Computed values

r2SCAN predicts that Zn5In2S8 (zinc indium sulfide) (space group I-4m2) has a conventional cell volume of 648.4 Å³ and a number of atoms in the cell of 30.
HSE06 predicts that GeSiS2Se2 (space group C2) has a volume of the conventional unit cell (12 atoms) of 308.0 Å³ and a volume per atom of 25.67 Å³.
PBE predicts that Sn4S6TeSe (space group Cm) has a unit cell volume of 627.5 Å³ and a number of formula units Z of 2.
r²SCAN+U+rVV10 gives Li3CuF6 (lithium copper fluoride) (space group R-3) a unit-cell volume (hexagonal axes) of 588.6 Å³ and a number of formula units Z of 6.
HSE06 predicts that Ba4Ta2O9 (barium tantalum oxide) (space group P63/m) has a volume of the conventional unit cell (Z = 2) of 531.0 Å³.
r²SCAN+rVV10 gives AuPuI6 (space group P-1) a unit cell volume of 307.7 Å³ and a number of atoms in the cell of 8.
PET-OMAD-S (machine-learned potential) predicts that ordered Hg0.5Mg0.5S (space group P63mc) has a unit cell volume (8 atoms) of 190.9 Å³ and a volume per atom of 23.86 Å³.
r2SCAN predicts that Eu2H3Cl (space group P-3m1) has a volume of the conventional unit cell (6 atoms) of 94.56 Å³.